{"formula": "SrMgNiPdSi2", "sg": "Cm", "xc": "MS-PBEl", "remark": "doubtful: it includes the strain energy of another functional's geometry", "energy relative to the ordered P2/m structure [meV atom⁻¹]": 12.25}